Calculations on triclinic RbCoFe2Br8 in P1 with r2SCAN+U+rVV10 yield a first-neighbor distance r(Fe–Br) of 2.33 Å, a first-neighbor distance r(Co–Br) of 2.50 Å and a first-neighbor distance r(Rb–Br) of 3.39 Å. Calculations on LaMn4Al8 in I4/mmm with r²SCAN yield a ρ of 4.53 g/cm3, an E_compound − E_competing phases of 17 meV atom⁻¹, an E_coh per atom of 3.85 eV/atom and a density of states at the Fermi level of 0.35 per eV per atom.